Computed values

fcc B<sub>6</sub>Fe<sub>23</sub>(110) surface; r2SCAN meta-GGA; surface energy: 2.57 J/m²
amorphous Si<sub>36</sub>As<sub>28</sub>Se<sub>36</sub>; r2SCAN+rVV10 (remark: a learned potential made the glass); mean Born charge (As): -0.36 e; mean Born charge (Se): -1.35 e; mean Born charge (Si): 1.64 e
CsBiMn2I8 [R-3]; r2SCAN+U+rVV10; sizes of spin moments (with spin-orbit coupling, Mn): 4.46 μB
Hf3Nb2B6 [Cmmm]; r2SCAN meta-GGA; colour CIELAB (L*): 75; colour CIELAB (a*): 0.00; colour CIELAB (b*): 6; colour CIELAB (C*): 6
CdZnSn2Sb4 [I-4], at 600 K; r2SCAN+rVV10; cubic forces at classical thermal displacements percent of harmonic: 27; four phonon percent of heat carrying phonons scattering: 30; tunnelling percent of conductivity: 4
monoclinic CoNPSr<sub>2</sub> [P2<sub>1</sub>/m]; r2SCAN shifted to the HSE06 gap; refractive index at 589 nm (along c): 2.74; refractive index at 589 nm (perpendicular to the bc plane): 3.27; refractive index at 589 nm (along b): 5.32
cubic Cs<sub>2</sub>H<sub>6</sub>InNa [Fm-3m], pressurized to 4.5 GPa; evGW@r2SCAN; calculated band gap: 3.93 eV
Fe2PdCl8 [C2/m]; r2SCAN+U+rVV10; distance to the next valence band of its spin: 0.15 eV
orthorhombic Hf<sub>3</sub>Si<sub>4</sub>Ta<sub>4</sub>Ti [Amm2], +1% biaxial strain parallel to (001); MACE-MPA-0 (machine-learned potential); volume: 17.2 Å³ per atom
tetragonal BaGaMg<sub>3</sub> [I4mm]; r2SCAN meta-GGA; shear modulus: 20 GPa; Young's modulus: 51 GPa
double perovskite Ca<sub>2</sub>InO<sub>6</sub>Os(001) surface, outermost layer 2 O, subsurface InOs, from the bulk band edges; r2SCAN meta-GGA; surface electron affinity: 3.87 eV
NiIr2Pt [P4mm]; r2SCAN meta-GGA; bulk modulus: 284 GPa